First-principles data

Ag2SiF7 (No. 15) by r2SCAN+rVV10 → magnetic moment per atom 0.00 μ_B/atom
Sc10Tl4O3 (I4/mmm) by DFT (r2SCAN) → magnetic moment per atom 0.00 μ_B/atom
Bi3NbO5Cl4 (P21/m) by r2SCAN+rVV10 → magnetic moment per atom 0.00 μ_B/atom
WO(PO4) (No. 33) by r2SCAN+U → magnetic moment per atom 0.14 μ_B/atom
Mg15Ni7Al8O15 (No. 123) by DFT (r2SCAN) → magnetic moment per atom 0.00 μ_B/atom
Fe2SN3 (Pm) by DFT (r2SCAN) (remark: doubtful: the cell isn't fully relaxed) → magnetic moment per atom 0.36 μ_B/atom
CsAg4Cd5 (No. 129) by r2SCAN+rVV10 → magnetic moment per atom 0.00 μ_B/atom
Cr2WO5 (No. 15) by r2SCAN+U → magnetic moment per atom 0.00 μ_B/atom
K2LiVCl6 (Fm-3m) by r2SCAN+U → magnetic moment per atom 0.00 μ_B/atom
SnTaN2 (No. 194) by DFT (r2SCAN) (remark: the magnetic order is undecided) → magnetic moment per atom 0.13 μ_B/atom
W3Pb (P4/mmm) by DFT (r2SCAN) → magnetic moment per atom 0.00 μ_B/atom
ScTi3Sb4 (No. 166) by r2SCAN+rVV10 (remark: the magnetic order is undecided) → magnetic moment per atom 0.00 μ_B/atom
orthorhombic SrCuO2, uniaxial [010] strain of +2%, laterally clamped by DFT (PBEsol) → magnetic moment per atom 0.07 μ_B/atom
Ga5V4O16(PO4)·H2O (No. 1) by DFT (r2SCAN) → magnetic moment per atom 0.00 μ_B/atom
(0 0 1) Fe2CoPt3 surface (No. 10), t_film = 13.0 Å by DFT (PBEsol) → magnetic moment per atom 1.48 μ_B/atom
Hf4Ru5In (R-3m) by DFT (r2SCAN) → magnetic moment per atom 0.00 μ_B/atom